Simulation summary

compound  symmetry  case  functional  net magnetic moment [μB per atom]
NiAlAs  F-43m  on the lattice of NiAlP  LDA (VWN)  0.00